First-principles data

a triclinic copper(II) tantalate(1 0 0) slab [#2] (slab thickness = 7.3 Å) was studied in HSE06 hybrid DFT (remark: not the ground state), where its valence band maximum below the vacuum level equals 7.41 eV.